Simulation summary

r²SCAN with HSE06 band edges predicts that a cobalt-on-indium substitution in indium gallium zinc oxide (space group R3m, #160) has a zero phonon line (electron capture at charge +1) of 1.85 eV, a relaxation energy (electron capture at charge +1) of 0.59 eV, a mean phonon energy (electron capture at charge +1) of 62 meV, a lower bound on the Huang Rhys factor (electron capture at charge +1) of 9.6, a classical barrier to nonradiative capture (electron capture at charge +1) of 0.68 eV and an emission peak if radiative (electron capture at charge +1) of 1.26 eV.
r²SCAN with HSE06 band edges predicts that antisite aluminum on the germanium sublattice in Al$_2$Ge$_2$O$_7$ (space group C2/c, #15) has a zero phonon line (electron capture at charge 0) of 4.00 eV.
r²SCAN with HSE06 band edges gives interstitial nitrogen in Y$_2$ScN$_3$ (space group P$\bar{3}$m1, #164) a zero phonon line (electron capture at charge +2) of 0.60 eV and a relaxation energy (electron capture at charge +2) of 0.38 eV.
r²SCAN with HSE06 band edges gives a fluorine vacancy in BaZn(BO$_3$)F (space group P$\bar{6}$, #174) a zero phonon line (hole capture at charge -1) of 3.59 eV, a relaxation energy (hole capture at charge -1) of 1.53 eV, a mean phonon energy (hole capture at charge -1) of 49 meV, a classical barrier to nonradiative capture (hole capture at charge -1) of 0.69 eV, an emission peak if radiative (hole capture at charge -1) of 2.06 eV and an emission width at 300 K (hole capture at charge -1) of 0.75 eV.